At the r2SCAN level, Lu3Ir3Ga8 [Immm, orthorhombic] shows an interband part of Im ε(ω) at a photon energy of 3 eV of 18 and an interband part of Im ε(ω) at a photon energy of 5 eV of 9.5.
At the r2SCAN level, SrPt(BO3)2 [R-3, rhombohedral] shows an ab-plane hole mass of 2.5 mₑ and a hole effective mass along c of 2.4 mₑ.
At the r2SCAN level, Nb4Cr3Ru [Pmmm, orthorhombic] shows a niobium 4d density of states at the Fermi energy per eV per niobium atom of 0.35, a chromium 3d density of states at the Fermi energy per eV per chromium atom of 0.70 and a ruthenium 4d density of states at the Fermi energy per eV per ruthenium atom of 0.26.
According to r2SCAN, MgMnB4 [P6/mmm, hexagonal] has a magnitude of the Mn quadrupole coupling constant of 17.8 MHz, a Mn NQR frequency ν_NQR (highest line) of 5.33 MHz, a Vzz(B) of 1.41 ×10²¹ V/m², an EFG asymmetry (B) of 0.00, a magnitude of the B quadrupole coupling constant of 1.38 MHz and a B NQR frequency ν_NQR (highest line) of 0.692 MHz.